First-principles data

PBE gives LaSc2AcO6 (lanthanum scandium actinium oxide) [Pmc2_1] a unit cell volume of 277.0 Å³ and a number of atoms in the cell of 20. SevenNet-0 (machine-learned potential) gives Hf2ZrTaO8 (hafnium zirconium tantalum oxide) [Pmm2] a cell volume V (12 atoms) of 134.8 Å³. PBEsol gives Hf2VC3 [I4/mmm] a volume of the unit cell (12 atoms) of 133.8 Å³ and a volume per atom of 11.15 Å³. PBEsol gives Cs2ZrBr3I3 [R3m] a conventional cell volume (hexagonal axes) of 1061 Å³, a number of atoms in the cell of 27 and a volume per atom of 39.31 Å³. HSE06 predicts that Ni2Ag2In5Bi [P3m1] has a unit cell volume (Z = 1) of 211.3 Å³. SevenNet-0 (machine-learned potential) predicts that Hf4TaNb3Re4 [P2/m] has a unit-cell volume of 224.9 Å³ and a number of atoms in the cell of 12. PBE+D3(BJ) gives MoSTe [P3m1] a unit cell volume of 245.5 Å³ and a number of formula units Z of 4. SevenNet-l3i5 (machine-learned potential) gives intermetallic Cr2In [I4/mmm] a unit cell volume (6 atoms) of 86.97 Å³ and a volume per atom of 14.49 Å³. PET-OMAD-S (machine-learned potential) predicts that Li3BiO4 [I-43m] has a conventional cell volume (Z = 8) of 655.1 Å³. r²SCAN gives rhombohedral BaO3Ti a cell volume V (hexagonal axes) of 195.5 Å³, a number of formula units Z of 3 and a volume per atom of 13.03 Å³. r²SCAN+U predicts that Li3Fe2SnO6 [P-1] has a cell volume of 116.4 Å³ and a number of formula units Z of 1. MACE-MPA-0 (machine-learned potential) gives intermetallic Ru3RhAl4 [Im-3m] a unit cell volume of 217.2 Å³, a number of atoms in the cell of 16 and a volume per atom of 13.58 Å³. r²SCAN gives TlMnRhSe3 [R3m] a cell volume (hexagonal axes, Z = 3) of 423.9 Å³. PBEsol gives Co3PtSi8 [Cmmm] a volume of the unit cell (Z = 2) of 317.8 Å³ and a volume per atom of 13.24 Å³. HSE06 gives PRhSe [P2_13] a unit-cell volume of 193.8 Å³ and a number of atoms in the cell of 12. r²SCAN+U gives FeMoO4F [C2/c] a volume of the conventional unit cell of 403.2 Å³ and a number of atoms in the cell of 28. PBEsol gives intermetallic TiMo2Ru [Immm] a unit cell volume of 118.2 Å³ and a number of atoms in the cell of 8. r²SCAN predicts that Br3ClCsLi2Rb [Amm2] has a volume of the unit cell of 511.7 Å³ and a number of formula units Z of 2. r²SCAN predicts that La2AlRuO6 (lanthanum aluminum ruthenium oxide) [R-3] has a unit cell volume (hexagonal axes) of 351.9 Å³ and a number of formula units Z of 3. PBE gives Mg4SSe3 [R3m] a unit cell volume (hexagonal axes) of 622.5 Å³ and a number of formula units Z of 3. GFN1-xTB (tight binding) predicts that BiSe (bismuth selenide) [P6_3/mmc] has a volume of the conventional unit cell of 97.82 Å³ and a number of atoms in the cell of 4. PBE predicts that RuSi2 (ruthenium silicide) [Fm-3m] has a cell volume V of 184.3 Å³ and a number of atoms in the cell of 12. PBE+U predicts that MgMn7O8 (magnesium manganese oxide) [Cm] has a unit cell volume (Z = 2) of 438.7 Å³. r²SCAN predicts that AgMg2Nb2O8 (silver magnesium niobium oxide) [P-1] has a unit cell volume (Z = 2) of 309.7 Å³ and a volume per atom of 11.91 Å³. HSE06 predicts that AgB2LiSe4 [I-4] has a unit cell volume (Z = 2) of 294.2 Å³. r²SCAN predicts that CsLi2Mg2O4Rb [Cm] has a volume of the conventional unit cell of 292.8 Å³ and a number of formula units Z of 2. r²SCANh gives GeHf16Mg15N32 [P-4m2] a cell volume (64 atoms) of 718.1 Å³. r²SCAN+rVV10 predicts that LiAlSb (lithium aluminum antimonide) [P-3m1] has a cell volume of 144.5 Å³, a number of formula units Z of 2 and a volume per atom of 24.08 Å³. r²SCAN predicts that intermetallic Co6Rh4Pd9Sn [P4/mmm] has a unit cell volume of 277.2 Å³, a number of atoms in the cell of 20 and a volume per atom of 13.86 Å³. HSE06 predicts that RaHfO3 [Pm-3m] has a volume of the conventional unit cell of 74.80 Å³ and a number of atoms in the cell of 5. PET-OMAD-S (machine-learned potential) predicts that intermetallic AuCuPdSn [Ama2] has a unit cell volume (Z = 4) of 255.5 Å³. r²SCAN+rVV10 gives Cu3SnS8 (copper tin sulfide) [R-3] a unit cell volume (hexagonal axes, 36 atoms) of 623.5 Å³ and a volume per atom of 17.32 Å³.